Calculations on BaSrF4 (R-3m) with PBE yield a conventional cell volume (hexagonal axes) of 337.1 Å³, a number of atoms in the cell of 18 and a volume per atom of 18.73 Å³.